Calculated properties

r2SCAN+rVV10 gives BaAg2SnSe2S2 (C2) a pressure shift rate of the highest-frequency vibrational mode of 6.4 cm-1/GPa, a mode Grüneisen parameter of the highest-frequency phonon of 0.70, a smallest Gruneisen parameter of phonon modes at 50 cm-1 and above of 0.2 and a bulk modulus of 37 GPa.